Simulation summary

Zr7O11N2 (space group P1); r²SCAN; C24: 9.6 GPa; C25: 2.6 GPa; C26: -5.1 GPa; C34: -2.7 GPa; C35: 37.4 GPa; C36: -9.0 GPa
Bi4SnSe7 (space group P-3m1); r2SCAN+rVV10; C11: 85.9 GPa; C12: 24.6 GPa; C13: 21.5 GPa; C33: 39.3 GPa; C44: 21.4 GPa; C14: 10.8 GPa
MgAl2GeN4 (space group I-42m); r²SCAN; C11: 280 GPa; C12: 134 GPa; C13: 155 GPa; C33: 253 GPa; C44: 169 GPa; C66: 153 GPa
ScNb5C6 (space group C2/m); r²SCAN; C11: 561 GPa; C12: 141 GPa; C13: 164 GPa; C22: 564 GPa; C23: 165 GPa; C33: 537 GPa
Sr2Cu3Zn (space group Fmmm); r²SCAN; C44: 20.3 GPa; C55: 20.4 GPa; C66: 21.1 GPa
La4SnAs2Se (space group P2/m); r2SCAN+rVV10; C11: 113 GPa; C12: 36.0 GPa; C13: 45.8 GPa; C22: 105 GPa; C23: 51.3 GPa; C33: 98.5 GPa
Ce(TeO3)2 (space group P21/c); r²SCAN; C46: 1.1 GPa
Sc5P2 (space group P-1); r²SCAN; C44: 68.9 GPa; C55: 24.4 GPa; C66: 57.3 GPa; C14: -2.1 GPa; C15: 8.4 GPa; C16: -6.5 GPa
ScFePt2 (space group P4/mmm); r²SCAN; C11: 252 GPa; C12: 124 GPa; C13: 142 GPa; C33: 276 GPa; C44: 96.9 GPa; C66: 64.3 GPa
Y8Ag2Zn (space group C2/m); r²SCAN; C11: 84.7 GPa; C12: 31.7 GPa; C13: 37.2 GPa; C22: 91.8 GPa; C23: 35.1 GPa; C33: 80.2 GPa
LaNiGe2Si (space group I4mm); r²SCAN; C11: 169 GPa; C12: 77.4 GPa; C13: 67.4 GPa; C33: 179 GPa; C44: 67.0 GPa; C66: 59.5 GPa
Sr2Sn3O8 (space group C2/m); r²SCAN; C44: 57.2 GPa; C55: 57.1 GPa; C66: 25.2 GPa; C15: -2.9 GPa; C25: -4.1 GPa; C35: -18.5 GPa
Cd(SeH)Br (space group C2/m); r2SCAN+rVV10 (remark: elastically unstable); C46: 2.0 GPa
Sr3CaHf4O12 (space group Pm); r²SCAN; C11: 283 GPa; C12: 99.2 GPa; C13: 118 GPa; C22: 305 GPa; C23: 95.3 GPa; C33: 290 GPa
MgCdTe2 (space group Pm); r2SCAN+rVV10 and r2SCAN; C11: 34.0 GPa; C12: 19.5 GPa; C13: 12.1 GPa; C22: 53.7 GPa; C23: 16.4 GPa; C33: 36.1 GPa
V2NiPd3 (space group Pmm2); r²SCAN; C11: 309 GPa; C12: 137 GPa; C13: 76.4 GPa; C22: 247 GPa; C23: 174 GPa; C33: 301 GPa
CsReO2Cl4 (space group P21/c); r²SCAN; C46: -0.4 GPa
Sr2Pd3Zn (space group P63/mmc); r²SCAN; C11: 119 GPa; C12: 50.2 GPa; C13: 53.0 GPa; C33: 133 GPa; C44: 18.2 GPa
La2Mg3Ni2Zn (space group Cm); r²SCAN; C11: 97.0 GPa; C12: 45.4 GPa; C13: 32.7 GPa; C22: 74.6 GPa; C23: 61.0 GPa; C33: 77.2 GPa
MnInAlS4 (space group I-4); r2SCAN and HSE06; C16: 3.1 GPa
Ca8CuN2 (space group C2/m); r²SCAN; C11: 61.7 GPa; C12: 13.3 GPa; C13: 21.3 GPa; C22: 69.2 GPa; C23: 14.5 GPa; C33: 58.9 GPa
Mg2CoSn2 (space group P21/m); r²SCAN; C11: 127 GPa; C12: 34.8 GPa; C13: 24.0 GPa; C22: 112 GPa; C23: 30.2 GPa; C33: 104 GPa
Cs4Mg3F10 (space group Cmce); r²SCAN; C44: 16.6 GPa; C55: 21.3 GPa; C66: 15.2 GPa
Y4Sb2AsS (space group P2/m); r2SCAN+rVV10; C46: 19.1 GPa
epsilon1-Cu3Ge; r²SCAN; C11: 228 GPa; C12: 109 GPa; C13: 113 GPa; C22: 202 GPa; C23: 112 GPa; C33: 204 GPa
Co2VO3(PO4) (space group Cm); r2SCAN+U and HSE06; C11: 194 GPa; C12: 85.8 GPa; C13: 103 GPa; C22: 179 GPa; C23: 116 GPa; C33: 203 GPa
Cu2MgSiTeSe3 (space group Cm); r²SCAN; C11: 103 GPa; C12: 34.8 GPa; C13: 49.1 GPa; C22: 106 GPa; C23: 52.0 GPa; C33: 77.8 GPa
Mn6Si2B (space group P-62m); r²SCAN; C11: 266 GPa; C12: 47.2 GPa; C13: 94.2 GPa; C33: 199 GPa; C44: 136 GPa
Mg3TeO6 (space group R-3); r²SCAN; C11: 248 GPa; C12: 86.4 GPa; C13: 87.8 GPa; C33: 214 GPa; C44: 85.9 GPa; C14: -6.4 GPa
Ba2GaHP4O14 (space group P-1); r²SCAN; C45: -4.5 GPa; C46: -6.6 GPa; C56: -14.2 GPa
Ni3SnSe2S2 (space group C2); r²SCAN; C44: 36.4 GPa; C55: 16.1 GPa; C66: 30.5 GPa; C15: -9.6 GPa; C25: -2.2 GPa; C35: 5.1 GPa
YAg3Te3 (space group R-3); r2SCAN+rVV10; C15: 2.5 GPa